First-principles data

FeTi6N4 (space group Cmcm), 57Fe Mössbauer spectrum by r²SCAN -> iron isomer shift referenced to α-Fe foil -0.51 mm/s, QS(Fe) 1.00 mm/s, electric field gradient (EFG) Vzz at iron nuclei 5.40 ×10²¹ V/m², EFG asymmetry (Fe) 0.83